V₂NiTe₂O₁₀ (P1̄, #2) by r²SCAN+U → net magnetic moment 0.00 μB/formula unit
niobium osmium boride NbOsB (P6̄2m, #189) by DFT (r2SCAN) → magnetic moment 0.00 μB/formula unit
cubic lanthanum cobaltate (Pm3̄m, #221) by BLYP (remark: doubtful; other calculations of this phase find no net moment) → magnetic moment 1.61 μB per formula unit
LuO(OH) (lutetium oxide hydroxide) (Pmn2₁, #31) by r²SCAN+rVV10 → total spin moment 0.00 μB per formula unit
RbAu₄In₆ intermetallic (P6̄m2, #187) by DFT (PBE) → magnetic moment per formula unit 0.00 μB
silver lead uranium sulfide AgPbUS₄ (Imma, #74) by r²SCAN+rVV10 → total magnetic moment 0.00 μB/formula unit
nickel chromium tin oxide NiCr₂SnO₆ (R3, #146) by DFT (r2SCAN) (remark: another spin order may be lower) → magnetic moment 4.0 μB/formula unit
Li₅OBr₃ (Cmmm, #65) by DFT (PBE) → magnetic moment 0.00 μB/formula unit
L21 InAg₂Y by DFT (r2SCAN) → magnetic moment 0.00 μB/formula unit
Sc₇Hf₄Co₄ intermetallic (Fm3̄m, #225) by DFT (PBE) (remark: another spin order may be lower) → net moment per formula unit 1.16 μB
Fe4Pt3Ni (Pmmm) by DFT (r2SCAN) (remark: another spin order may be lower) → total spin moment 14.27 μB per formula unit
lutetium tungsten oxide Lu₆WO₁₂ (R3̄, #148) by DFT (r2SCAN) → total magnetic moment per formula unit 0.00 μB